Simulation summary

SevenNet-l3i5 (machine-learned potential) run on AuCu5Sn2 in Pmm2 finished: unit cell volume (8 atoms) = 123.5 Å³, volume per atom = 15.44 Å³
r2SCAN+U run on triclinic Ca2 O14 V5 in P1, no. 1 finished: unit cell volume (21 atoms) = 308.3 Å³
r2SCAN+rVV10 run on monoclinic Br6 Pd1 Te1 in C2/c, no. 15 finished: unit cell volume (32 atoms) = 1004 Å³, volume per atom = 31.38 Å³
r²SCAN run on Y31WAg32 in Im-3m finished: unit cell volume (128 atoms) = 3012 Å³
PBEsol run on SrMnAlIn2 in P4/mmm (remark: not the ground state; doubtful) finished: unit cell volume = 116.4 Å³, number of atoms in the cell = 5
PBEsol run on monoclinic Ge4 S1 Se2 Sn1 Te2 in Pm, no. 6 finished: unit cell volume = 486.4 Å³, number of formula units Z = 2
r2SCAN+D3(BJ) run on tetragonal Li1 Sc1 Zn1 Zr1 in P4mm, no. 99 finished: unit cell volume (4 atoms) = 75.18 Å³
r2SCAN+rVV10 run on Li3DyHo2Te6 in C2/m finished: unit cell volume = 673.9 Å³, number of formula units Z = 2
HSE06 run on monoclinic Be1 N8 Si4 Zn3 in P21, no. 4 finished: unit cell volume = 313.3 Å³, number of atoms in the cell = 32, volume per atom = 9.790 Å³
WC run on orthorhombic Al9 Nb2 Ta1 in Fmmm, no. 69 finished: unit cell volume (48 atoms) = 753.7 Å³, volume per atom = 15.70 Å³
r²SCAN run on orthorhombic B1 Ga1 In1 P3 in Imm2, no. 44 finished: unit cell volume = 224.8 Å³, number of formula units Z = 2, volume per atom = 18.74 Å³
r2SCAN+rVV10 run on La2C2Te in P21/c finished: unit cell volume = 239.5 Å³, number of atoms in the cell = 10
PET-OMat-S (machine-learned potential) run on orthorhombic Co1 Ni4 in Immm, no. 71 finished: unit cell volume (Z = 2) = 107.7 Å³
PBEsol run on BaCaCdP2 in Cmc21 finished: unit cell volume = 513.0 Å³, number of atoms in the cell = 20
PBE run on orthorhombic Al1 O6 Sb2 Ti1 in Pmm2, no. 25 finished: unit cell volume (Z = 1) = 127.6 Å³, volume per atom = 12.76 Å³
LDA run on antiperovskite Sr3SnO in Pm-3m, no. 221 finished: unit cell volume = 126.8 Å³, number of formula units Z = 1, volume per atom = 25.37 Å³
PET-OMAD-S (machine-learned potential) run on tetragonal Ir8 Nb1 in I4/mmm, no. 139 finished: unit cell volume (Z = 2) = 257.4 Å³
HSE06+D3(BJ) run on monoclinic Br2 Hg1 I2 Pb1 in C2/m, no. 12 finished: unit cell volume (12 atoms) = 411.8 Å³
GFN1-xTB (tight binding) run on tetragonal Al1 Ga4 P5 in I-4, no. 82 finished: unit cell volume = 445.3 Å³, number of formula units Z = 2
MACE-MPA-0 (machine-learned potential) run on monoclinic Bi4 Br1 O4 Sb1 in C2/m, no. 12 finished: unit cell volume = 410.2 Å³, number of formula units Z = 2, volume per atom = 20.51 Å³
non-SCC DFTB (tight binding) run on 19H-SiC finished: unit cell volume = 400.7 Å³, number of atoms in the cell = 38, volume per atom = 10.54 Å³
r²SCAN run on cubic Ag1 S8 Zr4 in F-43m, no. 216 finished: unit cell volume (Z = 4) = 1203 Å³, volume per atom = 23.13 Å³
r²SCAN run on orthorhombic Ir3 Mg1 Sc2 in Cmmm, no. 65 finished: unit cell volume (12 atoms) = 191.3 Å³
r2SCAN+rVV10 run on orthorhombic Ba3 Br2 Si1 in Immm, no. 71 finished: unit cell volume (Z = 2) = 461.0 Å³, volume per atom = 38.42 Å³